DFT results

| compound | method | interface energy [J/m²] |
|---|---|---|
| NiAl/SiGe(001) Schottky contact | DFT (r2SCAN) | 1.13 |
| LaGa₂/AlN(0001) Schottky contact | DFT (r2SCAN) | 1.71 |
| VPt/β-Ga₂O₃(100) Schottky contact | DFT (r2SCAN) | 0.50 |
| Y₅Si₃/c-BN(110) Schottky contact | DFT (r2SCAN) | 2.92 |
| ScB12 on diamond(110) | DFT (r2SCAN) | 3.73 |
| TiRe/AlGaN₂(0001) Schottky contact | DFT (r2SCAN) | 1.01 |
| ScAl₃/6H-SiC(0001̄) Schottky contact | DFT (r2SCAN) | 1.66 |
| NbS/Ge(111) Schottky contact | DFT (r2SCAN) | -0.46 |
| Os/6H-SiC(0001) Schottky contact | DFT (r2SCAN) | 2.00 |
| Hf2Ga3 on CdSe(000-1) | DFT (r2SCAN) | 0.38 |
| Ti₅Sn₃/InAlAs₂(001) Schottky contact | DFT (r2SCAN) | -0.01 |
| Ni₂Si/Ga₂AsP(001) Schottky contact | DFT (r2SCAN) | 1.46 |
| TaB on Si(111) | DFT (r2SCAN) | 1.86 |
| PdGa5 on GaN(000-1) | DFT (r2SCAN) | 0.96 |
| BePd on ZnO(0001) | DFT (r2SCAN) | -1.98 |
| Ba/GaP(110) Schottky contact | DFT (r2SCAN) | -1.88 |
| Hf₅Si₃/ZnO(0001̄) Schottky contact | DFT (r2SCAN) | -3.34 |
| V₃Si/Ga₂AsP(110) Schottky contact | DFT (r2SCAN) | 0.97 |
| NbB₂/AlAs(110) Schottky contact | DFT (r2SCAN) | 1.40 |
| Ni₅Ga₃/GaAs(001) Schottky contact | DFT (r2SCAN) | 1.10 |
| NiSi/Si(001) Schottky contact, with Li segregation | DFT (r2SCAN) | 1.17 |
| NbAu2 on diamond(111) | DFT (r2SCAN) | 3.70 |
| PdPb₂/Si(001) Schottky contact | DFT (r2SCAN) | 0.54 |
| RhO2 on AlGaN2(0001) | DFT (r2SCAN) | -3.53 |
| Gd₃Si₅/Ge(111) Schottky contact | DFT (r2SCAN) | -0.419 |
| C₄₉-TiSi₂/Si(111) Schottky contact, with Mo segregation | DFT (r2SCAN) | 1.04 |
| La₃Sn₇/Ge(001) Schottky contact | DFT (r2SCAN) | 0.15 |
| Hf2Ni on 4H-SiC(000-1) | DFT (r2SCAN) | 0.58 |
| PtCoO₂/AlGaN₂(0001̄) Schottky contact | DFT (r2SCAN) | -2.25 |
| Ti₅Si₃/Ga₂AsP(001) Schottky contact | DFT (r2SCAN) | 0.37 |
| ZrGa/3C-SiC(001) Schottky contact | DFT (r2SCAN) | 2.17 |
| Ag on AlAs(110) | DFT (r2SCAN) | 1.00 |